compound & symmetry & method & result \\
\hline
orthorhombic CoSeI & Pmmn, #59 & r2SCAN+rVV10 & density 6.12 g/cm^3; decomposition energy ΔE$_d$ (compound minus competing phases) 70 meV/atom; E$_{coh}$ per atom 3.29 eV atom⁻¹ \\
rhombohedral bismuth chromite & R3c, #161 & r2SCAN+U & principal component of the electric field gradient at the bismuth site -19.1 ×10²¹ V/m²; Bi quadrupolar asymmetry parameter η$_Q$ 0.00; magnitude of the Bi quadrupole coupling constant 195 MHz; highest pure quadrupole resonance frequency of bismuth 32.4 MHz; principal component of the electric field gradient at the chromium site 0.47 ×10²¹ V/m²; Cr quadrupolar asymmetry parameter η$_Q$ 0.00 \\